Calculated properties

STAS (Sr3Al3TaSi2O14)
functional: r2SCAN
ordinary index of refraction no (E ⊥ c): 1.734
n (E ∥ c): 1.762

FePt6In [P4/mmm]
functional: r2SCAN
remark: metallic, and in good metals electrons carry most of the heat
Pugh's ratio B/G: 3.05
longitudinal elastic wave velocity (vl): 4.30 km/s
shear wave velocity: 2.05 km/s
mean sound velocity vm: 2.31 km/s
Debye characteristic temperature: 276 K
κ_min: 0.76 W m-1 K-1

cubic Y6Mg23S [Fm-3m, #225]
functional: r2SCAN
computed band gap: 0.0 eV

triclinic C5H4N2O3S2 [P-1, #2]
functional: HSE06+D3
computed Eg (direct): 3.456 eV

monoclinic PbSeCl [C2/m, #12]
functional: r²SCAN+rVV10
NN Se–Se separation: 2.34 Å
minimum Pb–Cl interatomic distance: 2.97 Å

Co4Be3B [P4/mmm]
functional: PBEsol
ρ: 6.98 g/cm^3
energy relative to competing phases: 28 meV atom⁻¹
total DOS at the Fermi energy: 0.68 per eV per atom

orthorhombic ZrAu2 [Cmmm, #65]
functional: rev-vdW-DF2
DOS near EF (about ±0.4 eV): 0.590 states/eV per atom

rhombohedral Pd3Al [R-3m, #166]
functional: TM
volume: 14 A^3/atom